Computed values

Na2InAl in I-4m2 | PET-MAD-S 1.6 (machine-learned potential) | unit cell volume: 180.3 Å³ | number of formula units Z: 2 | volume per atom: 22.54 Å³
HgCd4SSe4 in Imm2 | DFT-r2SCAN | unit cell volume: 565.2 Å³ | number of formula units Z: 2